With r2SCAN with HSE06 band edges, we obtain for F_O in Li4TaNb3O12 (R3) (9b site (0.01, 0.38, 0.47)) (remark: further charges may be stable) a charge-state transition level (+1/0) referenced to the VBM of 4.27 eV.
Calculations on La2PdAu3Si4 (P-4m2) with r2SCAN meta-GGA yield a cell volume per atom of 19 Å³/atom.
Calculations on Ti2CrN3 (I4/mmm) (-2.25% biaxial strain in the (001) plane) with DFT-LDA yield a cell volume per atom of 9 Å³/atom.
With DFT-LDA, we obtain for Sb3Te2 (R-3m) an E_form of 0.0 eV atom⁻¹.
Calculations on Pd_Au (14-fold site) in LaScAu4In2 (R-3m) (1-in-16 replacement) with r2SCAN meta-GGA yield a substitution energy of -0.3 eV.
Calculations on BaY5Bi6 (C2/m) with r2SCAN+rVV10 yield a DOS at the Fermi level (SOC included) of 0.25 per eV per atom.
With PBEsol+DMFT, we obtain for PdFeOTe (P4/nmm) (-1.5% uniaxial strain along [110], other dimensions held) a max. long-lived d moment (PM state) of 3.028 μB and a maximum short-time (τ = 0) d-shell moment of 3.186 μB.
Calculations on Hf3Ni2Zn3 (P-62m) with r2SCAN meta-GGA yield an interband part of Im ε(ω) at a photon energy of 0.5 eV of 54, an interband part of Im ε(ω) at a photon energy of 0.75 eV of 30, an interband part of Im ε(ω) at a photon energy of 1 eV of 31, an interband part of Im ε(ω) at a photon energy of 1.25 eV of 24, an interband part of Im ε(ω) at a photon energy of 1.5 eV of 27 and an interband part of Im ε(ω) at a photon energy of 2 eV of 21.
Calculations on ordered Mg0.75Zn0.25O (Pmmm) (-2% uniaxial deformation along [010]) with r2SCAN meta-GGA yield a strain energy per atom of 3.203 meV/atom and a uniaxial stress (tension positive) of -5.436 GPa.
With r2SCAN+rVV10, we obtain for a-Zn0.66W0.18Mg0.09Ga0.07Ox (remark: a learned potential made the glass) a volumetric mass density of 5.784 g/cc, a Young's modulus of 75.8 GPa, a mean cationic coordination number ⟨CN⟩ of 4.48, a mean bond length of 1.954 Å and a formation energy E_f of -1.91 eV atom⁻¹.
With r2SCAN meta-GGA, we obtain for HfTiPd (P4/mmm) a Re(ε) at 633 nm of -3.3 and an imaginary relative permittivity (2nk) at 633 nm of 31.
Calculations on Zr5Co3 (P6_3/mcm) with r2SCAN meta-GGA yield a Zr 4d electron count per atom (filled states) of 3.1, a centroid of the occupied Zr 4d PDOS (E_F = 0) of -2.02 eV, a Co 3d electron count per atom (filled states) of 7.9 and a centroid of the occupied Co 3d PDOS (E_F = 0) of -2.08 eV.
Calculations on Er4YAl15 (R-3m) with r2SCAN meta-GGA yield a bulk modulus B of 83 GPa.
With r2SCAN+rVV10, we obtain for ZnAlSbTe (R3m) (temperature: 600 K) a frequency at which the normalised accumulated lattice thermal conductivity reaches 50% of 41 cm^-1 and a frequency at which the normalised accumulated lattice thermal conductivity reaches 90% of 84 cm^-1.
With r2SCAN meta-GGA, we obtain for chromium-aluminum-carbon amorphous alloy (50 at.% Cr, 25 at.% Al and 25 at.% C) (remark: a learned potential made the glass; not converged) an absolute Seebeck coefficient at 300 K of -0.2 μV K⁻¹.
Calculations on Rb2LiTlI4 (P2/m) with HSE06 hybrid DFT yield a ρ_calc of 4.223 g/cc, a mean NN distance of 3.326 Å, a lattice parameter a of 8.597 Å, a b of 5.013 Å, a lattice parameter c of 8.589 Å and an angle β between the conventional lattice vectors a and c of 109.0 degrees.